First-principles data

## TiV$_2$Mn (No. 71)
HSEsol results
unit cell volume (8 atoms): 101.4 Å³
volume per atom: 12.67 Å³

## 9R metallic lithium (No. 166)
DFT-HSE06 results
unit cell volume (hexagonal axes): 184.4 Å³
number of atoms in the cell: 9

## V3Ru2 (P4/mmm)
DFT-r2SCAN results
unit cell volume: 133.1 Å³
number of atoms in the cell: 10

## Ir$_{10}$Au$_{22}$Be$_{15}$ (No. 10)
DFT-r2SCAN results
unit cell volume (47 atoms): 652.4 Å³

## Ag$_6$InSn (No. 25)
DFT (LDA) results
unit cell volume (Z = 1): 144.0 Å³
volume per atom: 18.00 Å³

## CaMgMnO4 (Fmm2)
SevenNet-l3i5 (machine-learned potential) results
unit cell volume: 318.1 Å³
number of atoms in the cell: 28

## LaAu2ZnAl2 (P-3m1)
SevenNet-l3i5 (machine-learned potential) results
unit cell volume (6 atoms): 121.2 Å³
volume per atom: 20.19 Å³

## Rb3BAs2 (C2/c)
DFT (LDA) results
unit cell volume (24 atoms): 761.0 Å³

## KSbP$_2$S$_6$ (No. 4)
DFT-r2SCAN results
unit cell volume (20 atoms): 513.0 Å³
volume per atom: 25.65 Å³

## MnNi (No. 166)
DFT-PBEsol results
remark: doubtful
unit cell volume (hexagonal axes, Z = 3): 61.73 Å³

## K$_2$Pd$_3$Ge (No. 166)
r2SCAN-L results
unit cell volume (hexagonal axes): 363.1 Å³
number of atoms in the cell: 18
volume per atom: 20.17 Å³

## BaLa$_2$S$_4$ (No. 227)
DFT-r2SCAN results
unit cell volume: 1891 Å³
number of formula units Z: 8

## PZT 50/50 (No. 123)
SevenNet-0+D3(BJ) (machine-learned potential) results
unit cell volume: 135.6 Å³
number of atoms in the cell: 10
volume per atom: 13.56 Å³

## pyrochlore ytterbium titanate
DFT-r2SCAN results
unit cell volume: 1005 Å³
number of formula units Z: 8
volume per atom: 11.42 Å³

## Ba$_3$SiO$_3$ (No. 63)
DFT-r2SCAN results
unit cell volume (56 atoms): 1227 Å³

## LiRuSb$_2$O$_6$ (No. 146)
rVV10 results
unit cell volume (hexagonal axes, 30 atoms): 377.7 Å³
volume per atom: 12.59 Å³

## Cu2Al3 (Fmmm)
EAM (force field) results
unit cell volume: 299.2 Å³
number of atoms in the cell: 20

## CsRbC2N2 (Pmm2)
r2SCAN+D4 results
unit cell volume: 173.5 Å³
number of formula units Z: 1

## K$_4$Ti$_5$(CN$_2$)$_{10}$ (No. 12)
DFT-r2SCAN results
unit cell volume: 1006 Å³
number of atoms in the cell: 78

## Ca$_8$Mg$_5$Zn (No. 65)
PET-OMAD-S (machine-learned potential) results
unit cell volume (28 atoms): 871.2 Å³

## orthorhombic dicobalt silicide
DFT-r2SCAN results
unit cell volume (Z = 4): 125.3 Å³

## CdIn$_2$GeAs$_4$ (No. 121)
HSE06+D3 results
unit cell volume (Z = 2): 412.2 Å³

## LiPbN (No. 131)
vdW-DF-C09 results
unit cell volume (6 atoms): 103.2 Å³

## LiScSe2 (P42/mmc)
r2SCAN+D4 results
unit cell volume: 327.0 Å³
number of atoms in the cell: 16